Computed values

We ran r²SCAN+U on farringtonite-type Co3(PO4)2 (calculated at 600 K) and found that its upper cut-off frequency enclosing 50% of the integrated spectral thermal conductivity κ(ω) for 100 nm grains is 68 cm⁻¹ and its upper cut-off frequency enclosing 90% of the integrated spectral thermal conductivity κ(ω) for 100 nm grains is 193 cm⁻¹. We ran r²SCAN on hexagonal La3Mg3IrPd2 (space group P-62m) and found that its bare conduction-electron plasma energy Ep is 2.98 eV, its lowest principal unscreened plasma frequency is 2.70 eV, its lowest plasmon frequency is 7.96 eV, its localized surface plasmon resonance quality factor −ε1/ε2 at 633 nm is 0.57, its solar energy absorption of an opaque layer is 40 % and its visible light transmittance of a 10 nm film is 40 %.